| formula | symmetry | method | average linear thermal expansion coefficient from 300 to 1000 K calculated with PBEsol [×10⁻⁶ K⁻¹] | average linear thermal expansion coefficient at 300 K (PBEsol) [×10⁻⁶ K⁻¹] | GGA-PBEsol mean Grüneisen coefficient at 300 K | isochoric thermal pressure coefficient at 300 K calculated with the PBEsol functional [MPa/K] |
|---|---|---|---|---|---|---|
| Hf5GaSn3 | P6_3/mcm | PBEsol, quasi-harmonic to first order | 9.3 | 9.0 | 1.68 | 3.36 |